According to r²SCAN+rVV10, Ga2Te5 in Cmc2_1, no. 36 has a minimum Ga–Te interatomic distance of 2.57 Å and a minimum Te–Te interatomic distance of 3.01 Å.
At the DFT (r2SCAN) level, Pd3Bi2S2 in C2/m, no. 12 shows a minimum Pd–S interatomic distance of 2.34 Å and a minimum Pd–Bi interatomic distance of 2.74 Å.
At the r²SCAN+rVV10 level, RbLaMgTe3 in Cmcm, no. 63 shows a minimum Mg–Te interatomic distance of 2.76 Å, a minimum La–Te interatomic distance of 3.23 Å and a minimum Rb–Te interatomic distance of 3.68 Å.
According to r²SCAN+rVV10, ordered Na1.5Li0.5PuSe3 in C2/m, no. 12 has a minimum Pu–Se interatomic distance of 2.81 Å, a minimum Li–Se interatomic distance of 2.88 Å and a minimum Na–Se interatomic distance of 2.95 Å.
According to DFT (r2SCAN), ScRhCuGa in F-43m, no. 216 has a minimum Rh–Ga interatomic distance of 2.68 Å, a minimum Sc–Cu interatomic distance of 2.68 Å and a minimum Sc–Rh interatomic distance of 2.68 Å.
At the DFT (r2SCAN) level, VRuAg2 in P4/nmm shows a minimum V–Ru interatomic distance of 2.46 Å and a minimum Ag–Ag interatomic distance of 2.88 Å.
According to DFT (r2SCAN), Pd15PtCu4 in P4/mmm, no. 123 has a minimum Pd–Cu interatomic distance of 2.71 Å, a minimum Pd–Pd interatomic distance of 2.71 Å and a minimum Pd–Pt interatomic distance of 2.73 Å.
According to DFT (r2SCAN), Sc2Rh3In in P4/mmm, no. 123 has a minimum Sc–Rh interatomic distance of 2.76 Å and a minimum Rh–In interatomic distance of 2.79 Å.
At the r²SCAN+U level, KIn2PuBr6 in R3 shows a minimum Pu–Br interatomic distance of 2.88 Å, a minimum K–Br interatomic distance of 3.21 Å and a minimum In–Br interatomic distance of 3.23 Å.
At the r²SCAN+rVV10 level, K2CePuS4 in P2/m, no. 10 shows a minimum Pu–S interatomic distance of 2.83 Å, a minimum Ce–S interatomic distance of 2.86 Å and a minimum K–S interatomic distance of 3.19 Å.
At the DFT (r2SCAN) level, Sr2NpHfO6 in C2/m, no. 12 shows a minimum Hf–O interatomic distance of 2.09 Å, a minimum Np–O interatomic distance of 2.23 Å and a minimum Sr–O interatomic distance of 2.50 Å.
According to r²SCAN+rVV10, C14H8Cl4N2OS in P-1 has a minimum S–Cl interatomic distance of 2.40 Å.
According to DFT (r2SCAN), Sc2FeSnSi in C2/m has a minimum Fe–Si interatomic distance of 2.33 Å, a minimum Fe–Sn interatomic distance of 2.68 Å, a minimum Sc–Si interatomic distance of 2.75 Å and a minimum Sc–Fe interatomic distance of 2.80 Å.
According to DFT (r2SCAN), Rb2Sn(OH)6 in R-3, no. 148 has a minimum O–H interatomic distance of 0.97 Å, a minimum Sn–O interatomic distance of 2.08 Å and a minimum Rb–O interatomic distance of 2.87 Å.
According to r²SCAN+U, Ba3Cr2TaO9 in Ama2, no. 40 has a minimum Cr–O interatomic distance of 1.92 Å, a minimum Ta–O interatomic distance of 1.98 Å and a minimum Ba–O interatomic distance of 2.82 Å.
According to r²SCAN+U, FePdF6 in R-3, no. 148 has a minimum Fe–F interatomic distance of 1.94 Å and a minimum Pd–F interatomic distance of 2.02 Å.
At the r²SCAN+U level, AcCoOsO6 in P312, no. 149 shows a minimum Co–O interatomic distance of 1.90 Å, a minimum Os–O interatomic distance of 1.92 Å and a minimum Ac–O interatomic distance of 2.52 Å.
According to r²SCAN+U, AgNpO2(SeO3) in P-1, no. 2 has a minimum Se–O interatomic distance of 1.68 Å, a minimum Np–O interatomic distance of 1.85 Å and a minimum Ag–O interatomic distance of 2.33 Å.
At the r²SCAN+U level, SrCrF6 in R-3 shows a minimum Cr–F interatomic distance of 1.83 Å and a minimum Sr–F interatomic distance of 2.44 Å.
At the DFT (r2SCAN) level, Co6Zn2CN in P4/mmm, no. 123 shows a minimum Co–C interatomic distance of 1.86 Å, a minimum Co–N interatomic distance of 1.86 Å and a minimum Co–Zn interatomic distance of 2.62 Å.
At the DFT (r2SCAN) level, CaScGa in Pnma, no. 62 shows a minimum Sc–Ga interatomic distance of 2.80 Å and a minimum Ca–Ga interatomic distance of 3.10 Å.
According to r²SCAN+rVV10, Pd2Se3 in Pmmn, no. 59 has a minimum Se–Se interatomic distance of 2.38 Å and a minimum Pd–Se interatomic distance of 2.44 Å.
At the r²SCAN+rVV10 level, BiSb in Imm2, no. 44 shows a minimum Bi–Sb interatomic distance of 2.97 Å.
According to DFT (r2SCAN), Y2Co3Sn5 in Cmc2_1, no. 36 has a minimum Co–Sn interatomic distance of 2.53 Å, a minimum Y–Co interatomic distance of 2.78 Å and a minimum Y–Sn interatomic distance of 3.11 Å.